DFT results

Within PBEsol, substitutional Cr on the Nb site (Cr_Nb) in rhombohedral WNbTa2C3 [R3m, #160] (1 in every 4 substituted) is found to have a density of states within about 0.4 eV of the Fermi energy of 0.419 states/eV per atom, a spin polarisation near the Fermi level of 3.87 %, a net spin magnetic moment per cell of 0.785 μ_B and a highest spin moment of any atom of 0.958 μ_B. A neutral N interstitial in Pt3Ag [P-6m2] (36-atom cell) was studied in r²SCAN, where its density of states within about 0.4 eV of the Fermi energy equals 0.931 states/eV per atom. Substitutional As on the Ge site (As_Ge) (site 1 of 7) in rhombohedral Ge7Si6C3 [R3m, #160] (14.3% As doping) was studied in OFR2, where its density of states within about 0.4 eV of the Fermi energy equals 0.172 states/eV per atom. Within r²SCAN+SOC, substitutional Na on the Hf site (Na_Hf) (site 2 of 2) in rhombohedral WZr2Hf2C5 [R3m, #160] (1 in every 6 substituted) is found to have a density of states within about 0.4 eV of the Fermi energy of 0.325 states/eV per atom. orthorhombic V4O9 [Pnma, #62] (uniaxially strained by +1.5% along [010], zero transverse strain) was studied in r²SCAN (remark: doubtful: the average over energy may be far from the value at the Fermi level itself, and can even change the other way), where its density of states within about 0.4 eV of the Fermi energy equals 0.176 states/eV per atom. monoclinic Pb8Sc3Zr5 [Cm, #8] was studied in r²SCAN, where its density of states within about 0.4 eV of the Fermi energy equals 0.476 states/eV per atom and its alloy formation enthalpy from the Pnma parent compounds ScPb and ZrPb equals -5.573 meV/atom. Within r²SCAN, a neutral Sb vacancy in CaCuSb [P63/mmc] (24-atom cell) (remark: doubtful: the average over energy may be far from the value at the Fermi level itself, and can even change the other way) is found to have a density of states within about 0.4 eV of the Fermi energy of 0.171 states/eV per atom. monoclinic NiRuTaSi3 [Cm, #8] was studied in PBEsol, where its density of states within about 0.4 eV of the Fermi energy equals 0.389 states/eV per atom. A neutral Ni antisite on the Cu site (Ni_Cu) in hexagonal CuNi3Co3 [P6_3/m, #176] (supercell size: 28 atoms) was studied in HSE06, where its density of states within about 0.4 eV of the Fermi energy equals 0.299 states/eV per atom, its spin polarisation near the Fermi level equals -30.19 %, its net spin magnetic moment per cell equals 33.98 μ_B and its highest spin moment of any atom equals 2.156 μ_B. monoclinic Al2Hg5 [C2/c, #15] was studied in v2-sregTM, where its density of states within about 0.4 eV of the Fermi energy equals 0.356 states/eV per atom. trigonal PtHf4Se5Te5 [P3m1, #156] was studied in rMS-RPBEl, where its density of states within about 0.4 eV of the Fermi energy equals 0.217 states/eV per atom. Within PBEsol, substitutional Cd on the Al site (Cd_Al) (9-fold site) in cubic Al16Rh7Ti6 [Fm-3m, #225] (1 in every 16 substituted) is found to have a density of states within about 0.4 eV of the Fermi energy of 0.608 states/eV per atom. Pd substituting for Pt in MgScPtCu [F-43m] (1 in 8) was studied in HSE06, where its density of states within about 0.4 eV of the Fermi energy equals 0.474 states/eV per atom. tetragonal GaTaSc [P4/nmm, #129] was studied in PBEsol, where its density of states within about 0.4 eV of the Fermi energy equals 0.705 states/eV per atom. cubic WTi [Pm-3m, #221] was studied in PBEsol, where its density of states within about 0.4 eV of the Fermi energy equals 1.471 states/eV per atom. orthorhombic AlNiPdPt [Pmmm, #47] was studied in PBEsol, where its density of states within about 0.4 eV of the Fermi energy equals 0.859 states/eV per atom, its spin polarisation near the Fermi level equals -16.45 %, its highest spin moment of any atom equals 0.303 μ_B and its maximum phonon frequency at Γ (simulation cell) equals 282.8 cm⁻¹. Within PBEsol, orthorhombic Au2InSb [Amm2, #38] is found to have a density of states within about 0.4 eV of the Fermi energy of 0.379 states/eV per atom. Neutral H at an interstitial site (H_i) in trigonal MoTiW2S8 [P3m1, #156] (supercell size: 48 atoms) was studied in HSEsol, where its density of states within about 0.4 eV of the Fermi energy equals 0.100 states/eV per atom. monoclinic Cu2ScHfSi2 [P2_1/m, #11] was studied in r²SCAN, where its density of states within about 0.4 eV of the Fermi energy equals 0.411 states/eV per atom. Within r²SCAN, a neutral Co monovacancy (V_Co) (next to 4 B, 4 Co, 4 Fe and 3 Ni) in orthorhombic NiCo3Fe4B4 [Amm2, #38] (supercell size: 36 atoms) is found to have a density of states within about 0.4 eV of the Fermi energy of 0.545 states/eV per atom, a spin polarisation near the Fermi level of -52.50 %, a net spin magnetic moment per cell of 39.96 μ_B and a highest spin moment of any atom of 2.597 μ_B. Within LDA, Ba2Cu2BiAs [P-6m2] (at 1.5 GPa) is found to have a density of states within about 0.4 eV of the Fermi energy of 0.235 states/eV per atom. Within r²SCAN, substitutional Ca on the La site (Ca_La) in rhombohedral FeLaO3 (25% Ca doping) is found to have a density of states within about 0.4 eV of the Fermi energy of 0.236 states/eV per atom, a spin polarisation near the Fermi level of -6.42 %, a net spin magnetic moment per cell of 18.33 μ_B and a highest spin moment of any atom of 3.804 μ_B. orthorhombic In3Ni3Rh3Sc2Y [Imm2, #44] was studied in HSE06, where its density of states within about 0.4 eV of the Fermi energy equals 0.433 states/eV per atom and its alloy formation enthalpy from the F-43m parent compounds ScRhNiIn and YRhNiIn equals 3.327 meV/atom. monoclinic Co16FeMn [C2/m, #12] was studied in r²SCAN, where its density of states within about 0.4 eV of the Fermi energy equals 0.697 states/eV per atom, its spin polarisation near the Fermi level equals -62.97 % and its highest spin moment of any atom equals 3.516 μ_B. Within HSE06, substitutional vanadium on the Nb site (site 1 of 2) in tetragonal Sn2MoNb5 [P-4m2, #115] (20% V doping) is found to have a density of states within about 0.4 eV of the Fermi energy of 0.768 states/eV per atom. Within r²SCAN, tetragonal Al4Ir7RuTi4 [I4_1/amd, #141] (large pair separation) is found to have a density of states within about 0.4 eV of the Fermi energy of 0.275 states/eV per atom and an energy of the pair relative to the two isolated defects of 0.029 eV. Within HSE06+D3(BJ), trigonal ZrW3S7Te [P3m1, #156] (at p = 4 GPa) (remark: doubtful: the average over energy may be far from the value at the Fermi level itself, and can even change the other way) is found to have a density of states within about 0.4 eV of the Fermi energy of 0.109 states/eV per atom. A neutral Be monovacancy (V_Be) (10-fold site) in tetragonal NbBe12 [I4/mmm, #139] (supercell size: 52 atoms) was studied in MS-PBEl, where its density of states within about 0.4 eV of the Fermi energy equals 0.207 states/eV per atom. Within PBEsol, hexagonal Al2MnGe [P6_3/mmc, #194] is found to have a density of states within about 0.4 eV of the Fermi energy of 0.537 states/eV per atom. Within PBEsol, RuAg2Zn5 [Fmmm] (remark: doubtful) is found to have a density of states within about 0.4 eV of the Fermi energy of 0.369 states/eV per atom. Within HSE06, a neutral Hf monovacancy (V_Hf) (site 3 of 3) in trigonal MoHf3C2Si2 [P3m1, #156] (supercell size: 32 atoms) is found to have a density of states within about 0.4 eV of the Fermi energy of 0.318 states/eV per atom. A neutral Ag antisite on the Cu site (Ag_Cu) (next to 6 Ag and 5 Cu) in triclinic Cu4Ag3 [P1, #1] (supercell size: 35 atoms) was studied in r²SCAN, where its density of states within about 0.4 eV of the Fermi energy equals 0.275 states/eV per atom.